First-principles data

monoclinic Ba8Bi8AtCl39 [No. 3]
functional: r²SCAN, without spin-orbit coupling, at 300 K
m*_DOS,e: 2.22 m_e
hole density-of-states effective mass: 1.12 m_e